DFT results

InPtTi (No. 194)
functional: PET-OMat-S (machine-learned potential)
cell volume (6 atoms): 105.9 Å³
volume per atom: 17.65 Å³